First-principles data

Q: What does r2SCAN+rVV10 give for TaNS in R-3m?
A: The electron mass (in the ab plane) is 0.33 m_e.

Q: What does DFT-r2SCAN give for La8RhIr5 in I-4, no. 82?
A: The elastic constant (C16) is -1.4 GPa.